[r2SCAN+rVV10 with HSE06 band edges] MgCN₂(011̄2) [R3̄m] with a ZnGeN₂(100) [Pna2₁] overlayer: valence offset (film less substrate) = 0.425 eV, conduction offset (film less substrate) = -1.34 eV
[r2SCAN+rVV10 with HSE06 band edges] F-43m LiZnP(110) on F-43m BP(110): valence offset (film less substrate) = -0.04 eV, conduction offset (film less substrate) = -0.14 eV